Calculated properties

When Ni2 S4 V1 [Imma] is calculated with r²SCAN with spin–orbit coupling, the magnetocrystalline anisotropy (MCA) is 0.041 meV per magnetic atom and the magnetic polarization J (spin only) is 0.12 T.